YPt₂/H-terminated diamond (110) contact by r²SCAN → interfacial energy σ 0.47 J/m²
ZrSi/InAlAs₂ (110) contact by r²SCAN → interfacial energy σ 0.87 J/m²
NbB₂/ZnS (001) contact by r²SCAN → interfacial energy σ 0.384 J/m²
VPd₂/β-Ga₂O₃ (100) contact by r²SCAN → interfacial energy σ 0.75 J/m²